DFT results

Within r²SCAN, Cu$_{2}$O$_{5}$W [P-1] is found to have a cell volume (16 atoms) of 182.6 Å³.